formula	symmetry	theory	CIE 1976 lightness	color coordinate a*	yellowness (b*)	chroma in the CIE L*a*b* colour space
monoclinic AgZnAl₄	C2/m	DFT (r2SCAN)	92	0.00	0.00	0.00
orthorhombic V₃Mn₄Ge	Pmmm	DFT (r2SCAN)	76	1	1	1
tetragonal YTe₂	P4/nmm	r2SCAN+rVV10	59	7	-13	15
tetragonal ScPd₄Au₃	I4/mmm	DFT (r2SCAN)	81	1	-2	2
rhombohedral YMg₂Pd₄Sn	R3̄m	DFT (r2SCAN)	76	11	3	12
orthorhombic Sr₂Ca₅Sn₃N₂	Cmmm	DFT (r2SCAN)	67	-1	-1	2
MgIr2Ga	P4/mmm	DFT (r2SCAN)	72	-2	-2	3
hexagonal Ba₂CaAg₆	P6/mmm	DFT (r2SCAN)	82	-2	5	5
orthorhombic ScPtSi₃	Cmmm	DFT (r2SCAN)	75	4	-2	4
rhombohedral Rh₄SiP	R3̄m	DFT (r2SCAN)	76	-1	-4	4
orthorhombic Nb₁₂RhSn₃	Pmmm	DFT (r2SCAN)	83	0.00	5	5
RuPt4	I4/m	DFT (r2SCAN)	90	1	1	2
AuCu3-type UGe₃	-	DFT (r2SCAN)	84	-1	2	2
orthorhombic IrIn₅	Pmma	DFT (r2SCAN)	85	0.00	2	2
tetragonal Pd₁₅AuIn₄	P4/mmm	DFT (r2SCAN)	83	-4	5	7
tetragonal MgNiBN	P4/nmm	DFT (r2SCAN)	72	-1	0.00	1
orthorhombic Zr₆TaIr₅	Cmmm	DFT (r2SCAN)	81	1	4	4
cubic Ba₆UO₈	Fm3̄m	r2SCAN+U	33	-9	-3	10
monoclinic Tl₈HgO₄	C2/m	r2SCAN+rVV10	63	1	0.00	1
SrCaLa2Rh	P4/mmm	DFT (r2SCAN)	79	-1	8	8
rhombohedral Rb₅GaAs₂	R3̄m	r2SCAN+rVV10	37	3	-28	28
orthorhombic La₅PdSn₂	Pbam	DFT (r2SCAN)	75	2	2	3
monoclinic Sr₃Mg₂Ag₄	C2/m	DFT (r2SCAN)	89	-1	4	4
rhombohedral Ti₂GaC	R3̄m	DFT (r2SCAN)	77	0.00	3	3